Calculated properties

Q: What does r2SCAN+U shifted to the HSE06 gap give for CaWF5 in P21/c?
A: The photon energy hν at the 1 per micron onset of direct absorption is 4.89 eV, the computed absorption onset relative to the band gap is 1.79 eV, the photon energy hν at the 10 per micron onset of direct absorption is 8.09 eV, the α_dir(589 nm) is 0.00 per μm and the η_max of an ideal 0.5 μm thick solar cell (direct transitions only) is 0.1 %.

Q: What does r2SCAN+U shifted to the HSE06 gap give for Sr3Mn2O6 in R-3c?
A: The photon energy hν at the 1 per micron onset of direct absorption is 3.31 eV, the computed absorption onset relative to the band gap is 0.34 eV, the photon energy hν at the 10 per micron onset of direct absorption is 3.72 eV, the α_dir(589 nm) is 0.00 per μm and the η_max of an ideal 0.5 μm thick solar cell (direct transitions only) is 1.9 %.

Task: estimate the r2SCAN shifted to the HSE06 gap result for rhombohedral calcium cyanamide (CaCN2) in R-3m.
Answer: photon energy hν at the 1 per micron onset of direct absorption 5.64 eV, computed absorption onset relative to the band gap 0.83 eV, photon energy hν at the 10 per micron onset of direct absorption 5.85 eV, α_dir(589 nm) 0.00 per μm and η_max of an ideal 0.5 μm thick solar cell (direct transitions only) 0.0 %

Task: estimate the r2SCAN+rVV10 shifted to the HSE06 gap result for triclinic C12H12Br2N2Zn in P-1.
Answer: photon energy hν at the 1 per micron onset of direct absorption 4.68 eV, computed absorption onset relative to the band gap 0.06 eV, photon energy hν at the 10 per micron onset of direct absorption 5.30 eV, α_dir(589 nm) 0.00 per μm and η_max of an ideal 0.5 μm thick solar cell (direct transitions only) 0.0 %

Task: estimate the r2SCAN shifted to the HSE06 gap result for monoclinic BaThWN4 in P2_1/m.
Answer: photon energy hν at the 1 per micron onset of direct absorption 3.42 eV, computed absorption onset relative to the band gap 0.05 eV, photon energy hν at the 10 per micron onset of direct absorption 3.85 eV, α_dir(589 nm) 0.00 per μm and η_max of an ideal 0.5 μm thick solar cell (direct transitions only) 1.6 %

Task: estimate the r2SCAN shifted to the HSE06 gap result for orthorhombic TlVO(SO4)2 in P2_12_12_1.
Answer: photon energy hν at the 1 per micron onset of direct absorption 2.98 eV, computed absorption onset relative to the band gap 0.26 eV, photon energy hν at the 10 per micron onset of direct absorption 3.28 eV, α_dir(589 nm) 0.00 per μm and η_max of an ideal 0.5 μm thick solar cell (direct transitions only) 4.3 %

Q: What does r2SCAN shifted to the HSE06 gap give for hexagonal InTa7O19 in P-6c2?
A: The photon energy hν at the 1 per micron onset of direct absorption is 4.23 eV, the computed absorption onset relative to the band gap is 0.58 eV, the photon energy hν at the 10 per micron onset of direct absorption is 4.94 eV, the α_dir(589 nm) is 0.00 per μm and the η_max of an ideal 0.5 μm thick solar cell (direct transitions only) is 0.2 %.

Task: estimate the r2SCAN+rVV10 shifted to the HSE06 gap result for C4H4Br2O4 in P21/c.
Answer: photon energy hν at the 1 per micron onset of direct absorption 5.26 eV, computed absorption onset relative to the band gap 0.29 eV, photon energy hν at the 10 per micron onset of direct absorption 5.52 eV, α_dir(589 nm) 0.00 per μm and η_max of an ideal 0.5 μm thick solar cell (direct transitions only) 0.0 %